First-principles data

Within DFT-LDA, MgZnO2 (space group R3m) is found to have a cell volume (hexagonal axes) of 136.2 Å³ and a number of formula units Z of 3. Within DFT-LDA, yttrium orthotantalate (YTaO4) (space group I-4m2) is found to have a cell volume of 171.7 Å³ and a number of atoms in the cell of 12. Within DFT (PBEsol), RuCo2Si6 (space group P-3m1) is found to have a cell volume (Z = 1) of 119.1 Å³. B11 ZrAg was studied in DFT (PBEsol), where its cell volume equals 77.50 Å³ and its number of formula units Z equals 2. Ru4Bi7Pb (space group Cm) was studied in DFT (PBEsol), where its cell volume (24 atoms) equals 565.6 Å³. Within SevenNet-l3i5 (machine-learned potential), LaSO (space group Cmce) is found to have a cell volume of 471.7 Å³ and a number of formula units Z of 8. SrBaHf2O6 (space group P4/mmm) was studied in AM05, where its cell volume equals 140.9 Å³ and its number of formula units Z equals 1. Within r2SCAN meta-GGA, Sc3MgRh2 (space group P4/mmm) is found to have a cell volume (Z = 1) of 113.0 Å³. Ga3Al3As2Sb4 (space group P3m1) was studied in r2SCAN meta-GGA, where its cell volume equals 326.6 Å³ and its number of formula units Z equals 1. Within r2SCAN+rVV10, PaOBr (space group R-3m) is found to have a cell volume (hexagonal axes) of 400.3 Å³, a number of formula units Z of 6 and a volume per atom of 22.24 Å³. Within r2SCAN+D3(BJ), LiZn2AlSe4 (space group I-4) is found to have a cell volume of 357.2 Å³, a number of formula units Z of 2 and a volume per atom of 22.32 Å³. Sc2Sn2O7 (space group C2/m) was studied in LAK, where its cell volume (22 atoms) equals 324.0 Å³ and its volume per atom equals 14.73 Å³.